DFT results

Within r2SCAN shifted to the HSE06 gap, Ba6PtRu2O12Cl2 (P-3m1, #164) is found to have a calculated onset above band gap of 0.14 eV, an onset of direct absorption at 10 per μm of 3.10 eV, a direct absorption at 589 nm of 0.00 per μm and an efficiency of an ideal solar cell 0.5 μm thick by direct absorption of 7.7 %. ScRuSbO6 (P4_2nm, #102) was studied in DFT (r2SCAN), where its electron density of states mass equals 7.1 m_e, its effective density of conduction states at 300 K equals 4.7e+20 per cm³, its distance to the next conduction band of its spin equals 0.00 eV, its hole mass equals 12 m_e, its hole density of states mass equals 22 m_e and its effective density of valence states at 300 K equals 2.7e+21 per cm³. Within DFT (r2SCAN), CsV2SbO8 (P-3) is found to have an electron mass (in the ab plane) of 2.5 m_e and an electron mass (along c) of 37 m_e. Within DFT (r2SCAN), Zr4ON3F5 (P21/c) is found to have a nearest neighbours (Zr–N) of 2.06 Å, a nearest neighbours (Zr–O) of 2.11 Å and a nearest neighbours (Zr–F) of 2.13 Å.